Computed values

PBE predicts that Ta$_5$As$_6$ [P6$_3$/mcm, #193] has a cell volume (Z = 2) of 414.6 Å³.
PET-MAD-S 1.6 (machine-learned potential) predicts that SnSiO$_4$ [Cc, #9] has a cell volume (24 atoms) of 411.2 Å³.
HSE12s predicts that Ta$_2$NbRu$_3$Ni$_3$Cu$_3$ [P$\bar{1}$, #2] has a cell volume (12 atoms) of 157.0 Å³.
r²SCAN-L gives Ta$_2$V$_2$GeSi [P4mm, #99] a cell volume of 89.58 Å³ and a number of atoms in the cell of 6.
AM05 gives Ti$_2$SeS [Imma, #74] a cell volume of 273.6 Å³ and a number of formula units Z of 4.
PET-OMat-S (machine-learned potential) predicts that InGeGaTe$_3$ [I4mm, #107] has a cell volume of 345.7 Å³, a number of atoms in the cell of 12 and a volume per atom of 28.81 Å³.
PET-OMAD-S+D3(BJ) (machine-learned potential) predicts that hexagonal CsMgCl3 [P63/mmc] has a cell volume of 257.5 Å³, a number of formula units Z of 2 and a volume per atom of 25.75 Å³.
MACE-MPA-0 (machine-learned potential) predicts that Ir$_3$Au [R$\bar{3}$m, #166] has a cell volume (hexagonal axes) of 181.1 Å³ and a number of atoms in the cell of 12.
EAM (force field) predicts that Co$_2$Cu$_2$Ni$_3$ [R3m, #160] has a cell volume (hexagonal axes) of 235.8 Å³, a number of formula units Z of 3 and a volume per atom of 11.23 Å³.
r²SCAN predicts that CaMgGa$_4$ [Immm, #71] has a cell volume of 238.3 Å³ and a number of atoms in the cell of 12.
PBEsol gives O3-NaRhO$_2$ [R$\bar{3}$m, #166] a cell volume (hexagonal axes, 12 atoms) of 128.6 Å³.
r²SCAN predicts that DyPaNi2B8 [I4/mmm] has a cell volume of 480.5 Å³ and a number of formula units Z of 4.
r²SCAN gives InGe$_2$ [Cmcm, #63] a cell volume of 3771 Å³ and a number of formula units Z of 52.
PBEsol predicts that sodium monouranate [I4/mmm, #139] has a cell volume of 218.2 Å³, a number of atoms in the cell of 14 and a volume per atom of 15.59 Å³.
HSE06 gives Mg$_2$NiO$_4$ [Cmmm, #65] a cell volume (Z = 2) of 139.4 Å³.
PBEsol predicts that CsRb$_2$Na$_3$As$_2$ [R$\bar{3}$m, #166] has a cell volume (hexagonal axes) of 887.8 Å³ and a number of atoms in the cell of 24.
PBE gives diantimony tetroxide [Fm$\bar{3}$m, #225] a cell volume (12 atoms) of 150.7 Å³.
r²SCAN+D3(BJ) gives C$_6$H$_6$ClNO [P2$_1$, #4] a cell volume (Z = 2) of 302.1 Å³.
r²SCAN predicts that Ca2MnN3 [P-1] has a cell volume (12 atoms) of 160.7 Å³ and a volume per atom of 13.39 Å³.
PET-OMAD-S (machine-learned potential) gives HfZnBi [I4/mmm, #139] a cell volume (Z = 4) of 261.4 Å³.
r²SCAN+rVV10 gives HfTiSnS6 [R-3] a cell volume (hexagonal axes, Z = 6) of 1176 Å³.
r²SCAN gives calcium scandium germanate [Ia$\bar{3}$d, #230] a cell volume (Z = 8) of 1958 Å³.
PBEsol gives zinc-blende SnGe a cell volume of 239.2 Å³ and a number of atoms in the cell of 8.
MACE-MPA-0 (machine-learned potential) gives Sr$_3$HfTa$_2$O$_9$ [Cmmm, #65] a cell volume of 409.8 Å³, a number of atoms in the cell of 30 and a volume per atom of 13.66 Å³.